Computed values

formula & symmetry & functional & remark & highest Γ-point phonon frequency [1/cm] \\
\hline
nickel nitride (Ni3N) & #187 & GGA-PBEsol & without LO-TO splitting & 540 \\
ScIn3GaN5 & #160 & GGA-PBEsol & without LO-TO splitting & 670 \\
Pd6Ge2S & P-62m & GGA-PBEsol & without LO-TO splitting & 235 \\
LuCuCd & #194 & PET-MAD-S 1.6 (machine-learned potential) & without LO-TO splitting & 175 \\